Calculated properties

ScCo2Sn (P4/mmm) (P4/mmm order with 33% unlike pairs) was studied in RPA@PBEsol (remark: doubtful: it includes the strain energy of another functional's geometry), where its energy relative to the Fm-3m order equals 189.8 meV/atom.
Pd2AuTl (P4/mmm) was studied in PBEsol (remark: doubtful), where its energy relative to the Fm-3m order equals 33.79 meV/atom.
Within SCAN, Rh2AgGe (Pm-3m) (remark: doubtful: it includes the strain energy of another functional's geometry) is found to have an energy relative to the Fm-3m order of -48.44 meV/atom.